Task: estimate the r2SCAN result for Mo2PdPt3 [Pmm2].
Answer: density of states at the Fermi energy 0.62 per eV per atom

Q: What does r2SCAN give for Ga$_6$In$_{12}$Ge [No. 148]?
A: The density of states at the Fermi energy is 0.40 per eV per atom.

Task: estimate the r2SCAN result for PtSrSi$_2$ [No. 63].
Answer: density of states at the Fermi energy 0.40 per eV per atom

Task: estimate the r2SCAN result for ScMo2Fe9 [R-3m].
Answer: density of states at the Fermi energy 0.63 per eV per atom

Task: estimate the r2SCAN result for In$_5$NiY [No. 123].
Answer: density of states at the Fermi energy 0.43 per eV per atom

Q: What does r2SCAN give for RhCo$_2$Mn$_3$As$_3$ [No. 38]?
A: The density of states at the Fermi energy is 0.36 per eV per atom.

Q: What does r2SCAN give for Zr3NbRu4 [Pmmm]?
A: The density of states at the Fermi energy is 0.50 per eV per atom.

Q: What does r2SCAN give for Hf$_2$ULi$_2$Se$_6$ [No. 12]?
A: The density of states at the Fermi energy is 0.30 per eV per atom.